First-principles data

According to r2SCAN, Sc₅Pd₄Au (P4/mmm) has a R at λ = 450 nm of 20 %, a R at λ = 550 nm of 37 %, a R at λ = 633 nm of 58 % and a R at λ = 650 nm of 62 %.
According to r²SCAN+rVV10, Ta2S8At (I422) has a R at λ = 450 nm of 38 %, a R at λ = 550 nm of 35 %, a R at λ = 633 nm of 29 % and a R at λ = 650 nm of 28 %.
At the r2SCAN level, Mg2Ni2RhZn5 (P4/mbm) shows a R at λ = 450 nm of 43 %, a R at λ = 550 nm of 52 %, a R at λ = 633 nm of 53 % and a R at λ = 650 nm of 53 %.
According to r2SCAN, Y₂CuAl₈ (P4/mmm) has a R at λ = 450 nm of 63 %, a R at λ = 550 nm of 60 %, a R at λ = 633 nm of 55 % and a R at λ = 650 nm of 55 %.
According to r2SCAN, HfTi₃Sn₂C₂ (P3m1) has a R at λ = 450 nm of 48 %, a R at λ = 550 nm of 47 %, a R at λ = 633 nm of 47 % and a R at λ = 650 nm of 47 %.
At the r2SCAN level, LiY4Ru3 (P4/mmm) shows a R at λ = 450 nm of 44 %, a R at λ = 550 nm of 53 %, a R at λ = 633 nm of 54 % and a R at λ = 650 nm of 54 %.
According to r2SCAN, Sr₂Pt₅Zn₅ (Pmmm) has a R at λ = 450 nm of 50 %, a R at λ = 550 nm of 59 %, a R at λ = 633 nm of 62 % and a R at λ = 650 nm of 62 %.
At the r2SCAN level, Ba₂Pd₆AgSb (C2/m) shows a R at λ = 450 nm of 51 %, a R at λ = 550 nm of 53 %, a R at λ = 633 nm of 52 % and a R at λ = 650 nm of 52 %.
At the r2SCAN level, YMg₂In (F4̄3m) shows a R at λ = 450 nm of 64 %, a R at λ = 550 nm of 61 %, a R at λ = 633 nm of 57 % and a R at λ = 650 nm of 56 %.
According to r2SCAN, MgAg₄Ga₃ (C2/m) has a R at λ = 450 nm of 79 %, a R at λ = 550 nm of 79 %, a R at λ = 633 nm of 80 % and a R at λ = 650 nm of 80 %.
At the r2SCAN level, HfZr₅N₆ (C2/m) shows a R at λ = 450 nm of 82 %, a R at λ = 550 nm of 93 %, a R at λ = 633 nm of 95 % and a R at λ = 650 nm of 95 %.
At the r2SCAN level, CoNi₆Rh (P4/mmm) shows a R at λ = 450 nm of 69 %, a R at λ = 550 nm of 68 %, a R at λ = 633 nm of 70 % and a R at λ = 650 nm of 69 %.